DFT results

Within r2SCAN+rVV10, CoMgS$_2$ in I$\bar{4}$2d, tetragonal is found to have a cell volume V of 323.8 Å³, a number of formula units Z of 4 and a volume per atom of 20.24 Å³.
Within r2SCAN+rVV10, B2 titanium nickelide is found to have a cell volume V (Z = 1) of 26.46 Å³.
Within r2SCAN meta-GGA, Ga$_6$Zn$_5$ in C2/m, monoclinic is found to have a cell volume V (22 atoms) of 382.8 Å³ and a volume per atom of 17.40 Å³.
Within GGA-PBEsol, ZnCdGe$_2$O$_6$ in R3, rhombohedral is found to have a cell volume V (hexagonal axes) of 327.7 Å³, a number of formula units Z of 3 and a volume per atom of 10.92 Å³.
Ag$_3$PdHf$_2$ in P4mm, tetragonal was studied in GGA-PBEsol, where its cell volume V (6 atoms) equals 104.8 Å³ and its volume per atom equals 17.47 Å³.
Within r2SCAN+U, NbCoLaCaO$_6$ in Pc, monoclinic is found to have a cell volume V of 248.2 Å³ and a number of atoms in the cell of 20.
Within BEEF-vdW, Ga$_3$BP$_4$ in R3m, rhombohedral is found to have a cell volume V (hexagonal axes) of 448.0 Å³, a number of formula units Z of 3 and a volume per atom of 18.67 Å³.
KRbGe$_2$Cl$_6$ in Pc, monoclinic was studied in r2SCAN+rVV10, where its cell volume V equals 584.2 Å³ and its number of formula units Z equals 2.